DFT results

Q: What does r2SCAN+U+rVV10 give for MnF3·3H2O in P21/c?
A: The paramagnetic Curie temperature θ<sub>p</sub> is 9.0 K.

Q: What does r2SCAN + SOC give for RbBi<sub>3</sub>O<sub>4</sub>Br<sub>2</sub> in No. 38?
A: The r2SCAN band gap with spin-orbit coupling is 2.33 eV.

Q: What does r2SCAN+rVV10 give for C<sub>8</sub>H<sub>13</sub>CuN<sub>5</sub>O<sub>7</sub> in No. 2?
A: The average Bader charge of Cu is 1.26 e, the average Bader charge of C is 0.96 e, the average Bader charge of O is -1.25 e, the average Bader charge of N is -1.12 e and the average Bader charge of H is 0.42 e.

Task: estimate the r2SCAN+rVV10 result for CePuPBr<sub>2</sub> in No. 156.
Answer: average Bader charge of Ce 1.66 e, average Bader charge of Pu 1.55 e, average Bader charge of P -1.79 e and average Bader charge of Br -0.71 e

Task: estimate the DFT (r2SCAN) result for YPd<sub>6</sub>Cu in No. 123.
Answer: Y-site V<sub>zz</sub> -0.96 ×10²¹ V/m², electric field gradient asymmetry η at the yttrium nucleus 0.00, Cu-site V<sub>zz</sub> -0.61 ×10²¹ V/m², electric field gradient asymmetry η at the copper nucleus 0.00, Cu quadrupolar coupling constant C<sub>Q</sub> (absolute value) 3.22 MHz and highest nuclear quadrupole resonance frequency of copper 1.61 MHz

Q: What does DFT (r2SCAN) give for Li<sub>4</sub>Er<sub>3</sub>TmS<sub>8</sub> in No. 166?
A: The ΔE<sub>f</sub> is -2.14 eV/atom.

Q: What does DFT (r2SCAN) give for Cu3Ag2Au2 in C2/m?
A: The plasma frequency ω<sub>p</sub> is 7.55 eV, the square root of the mean-square Fermi velocity is 11.0 ×10⁵ m/s, the bulk resistivity × electron mean free path is 9.77 ×10⁻¹⁶ Ω m², the min. plasma freq. is 7.35 eV, the maximum plasma frequency is 7.70 eV and the figure of merit ρλ along the optimal transport axis is 9.26 ×10⁻¹⁶ Ω m².

Task: estimate the r2SCAN+rVV10 result for Cs2CuICl6 in I4/mmm.
Answer: m<sub>e</sub>* 0.22 m_e

Task: estimate the r2SCAN+rVV10 result for hexagonal Ti<sub>3</sub>Al(10-10) deposited on tetragonal Ca<sub>4</sub>As<sub>2</sub>O(001).
Answer: shortest interfacial contact distance 2.63 angstrom and interface dipole potential 1.28 eV

Task: estimate the mTASK result for Cs2AgCoI4Cl2 in C2/m.
Answer: calculated energy band gap 0.94 eV

Task: estimate the DFT (r2SCAN) result for Zn<sub>3</sub>BeSe<sub>4</sub> in No. 215.
Answer: dE_g/dT at 300 K -0.49 meV/K, energy gap shift due to zero-point motion -105 meV, total bandgap shift (zero-point + thermal) at 300 K -204 meV, thermal shift of the energy gap on going from 0 to 300 K -99 meV and average electronic permittivity ε<sub>el</sub> 6.20

Q: What does r2SCAN+rVV10 shifted to the HSE06 gap give for KTaOI<sub>4</sub> in No. 5?
A: The refractive index along the b axis at 589 nm is 2.37, the n(589 nm, E ⊥ ab) is 2.93 and the n (E ∥ a, λ = 589 nm) is 3.23.

Q: What does DFT (r2SCAN) give for PtIn<sub>7</sub>GeO<sub>8</sub> in No. 216 (remark: has imaginary modes; without LO-TO splitting)?
A: The highest Γ-point phonon frequency is 726 1/cm.

Q: What does r2SCAN+DMFT at 600 K give for Nb<sub>4</sub>VO<sub>12</sub> in No. 1?
A: The DMFT magnetic-ion character of the band-edge states (lesser of the two edge values, 0 if there is no gap or a broad band defines it) is 72 %.

Q: What does r2SCAN+rVV10 give for AlOCl on SbI3?
A: The interlayer binding energy is 9.14 meV Å⁻², the interlayer spacing is 3.58 angstrom and the interface dipole energy is -0.0579 eV.

Task: estimate the derived from AMSET without the carriers' screening of phonons (r2SCAN's bands fitted to HSE06's, with spin-orbit coupling), and from the phonons' Boltzmann equation (r2SCAN) result for AgZn<sub>2</sub>AlTe<sub>4</sub> in No. 121.
Answer: maximum p-type thermoelectric figure of merit at 600 K (κ<sub>L</sub> scaled from 300 K) 0.338